DFT results

compound  space group  method  cell volume (Z = 2) [Å³]  volume per atom [Å³]
PbHg4Se5  I-4m2  hybrid DFT (HSE06)  629.6  31.48